La2FeSn [R3m] by PBEsol (remark: not the ground state) => total spin moment 0.84 μB/formula unit
BaSrAs2 [P-62m] by r²SCAN+rVV10 => total spin moment 0.00 μB/formula unit
NaSc3In2Se6 [Cmcm] by r²SCAN => total spin moment 0.00 μB/formula unit
P2Te3 [P21/c] by HSE06+D3 => total spin moment 0.00 μB/formula unit
U2NiSb4 [P-4m2] by r²SCAN+rVV10 => total spin moment 0.00 μB/formula unit
GeAs2S4 [R-3m] by HSE06+D3 => total spin moment 0.00 μB/formula unit
CaCo5 [P6/mmm] by MGGAC (remark: doubtful: the cells may be in different spin or electronic states, so their differences needn't come from the stated change) => total spin moment 8.64 μB/formula unit
Mn6Ru2Zn [I4/mmm] by r²SCAN => total spin moment 0.00 μB/formula unit
IrAuF6 [R-3] by LC-ωPBE (remark: another spin order may be lower) => total spin moment 2.0 μB/formula unit
TiMnB4 [P6/mmm] by r²SCAN (remark: the magnetic order is undecided) => total spin moment 2.80 μB/formula unit
TaMo [Pm-3m] by r²SCAN+rVV10 => total spin moment 0.00 μB/formula unit
Ta2Mo3 [I4/mmm] by r²SCAN => total spin moment 0.00 μB/formula unit
Sr2RuNbO6 [P4/mmm] by r²SCAN => total spin moment 1.16 μB/formula unit
SrNd2B15H2 [I4/mmm] by r²SCAN (remark: 4f moments left out) => total spin moment 0.00 μB/formula unit
Li3Mn2Cr2O8 [P-1] by r²SCAN+U => total spin moment 7.00 μB/formula unit
scacchite (manganous chloride) by r²SCAN+rVV10 => total spin moment 0.00 μB/formula unit
ZrMo2C3 [P63/mmc] by r²SCAN => total spin moment 0.00 μB/formula unit
Pb3OF4 [Imm2] by r²SCAN => total spin moment 0.00 μB/formula unit
Zr3CO4 [P21/m] by r²SCAN+rVV10 => total spin moment 0.00 μB/formula unit
La5Rh3In2 [I213] by r²SCAN => total spin moment 0.00 μB/formula unit
Sc2VMoC4 [P-6m2] by r²SCAN (remark: the magnetic order is undecided) => total spin moment 0.10 μB/formula unit
Co7CrAs16O48 [C2/m] by r²SCAN+U => total spin moment 1.00 μB/formula unit
MgNi4O5 [P63/mmc] by r²SCAN+U => total spin moment 0.00 μB/formula unit
rutile TiO2 [P42/mnm] by r²SCAN+rVV10 => total spin moment 0.00 μB/formula unit
Cu2ZnSiSe2S2 [Pc] by r²SCAN => total spin moment 0.00 μB/formula unit
Ac2MgCd3Al4 [P-4m2] by PBEsol => total spin moment 0.00 μB/formula unit
PbVB3O7 [Cmme] by PBE+U => total spin moment 0.00 μB/formula unit
FeNi5Pt2 [I4/mmm] by r²SCAN => total spin moment 7.33 μB/formula unit
K2MnSe2 [Ibam] by r²SCAN => total spin moment 0.00 μB/formula unit
ThTe2 (thorium ditelluride) [P-3m1] by r²SCAN+U+rVV10 => total spin moment 0.00 μB/formula unit
Co5Au2Ga2 [I4/mmm] by r²SCAN (remark: the magnetic order is undecided) => total spin moment 8.34 μB/formula unit
Ta4SiB [P4/mcc] by r²SCAN => total spin moment 0.00 μB/formula unit